Computed values

PET-OMAD-S (machine-learned potential) gives ZnAg4MgLi2 [R-3m, no. 166] a unit cell volume (hexagonal axes) of 375.8 Å³ and a number of formula units Z of 3. r²SCAN predicts that Pb4SSeTe2 [C2/m, no. 12] has a unit cell volume (16 atoms) of 500.4 Å³. Stillinger-Weber (force field) predicts that HgZnCd4S6 [Cm, no. 8] has a cell volume V of 576.2 Å³ and a number of atoms in the cell of 24. HSE gives Tl4SiS4 [P21/c, no. 14] a volume of the conventional unit cell (36 atoms) of 1073 Å³. PET-OMAD-S (machine-learned potential) gives Cu4Pt5Mo [P4/mmm, no. 123] a volume of the conventional unit cell of 135.5 Å³, a number of atoms in the cell of 10 and a volume per atom of 13.55 Å³. GGA-PBE predicts that Ni2DyK4Se6 [C2, no. 5] has a volume of the conventional unit cell of 755.6 Å³, a number of formula units Z of 2 and a volume per atom of 29.06 Å³. MS1 gives TaRuFe2 [P4/mmm] a volume of the conventional unit cell of 52.68 Å³, a number of atoms in the cell of 4 and a volume per atom of 13.17 Å³. PET-MAD-S 1.6 (machine-learned potential) predicts that Hg5MgSe4Te2 [P3m1, no. 156] has a unit cell volume (Z = 1) of 373.8 Å³ and a volume per atom of 31.15 Å³.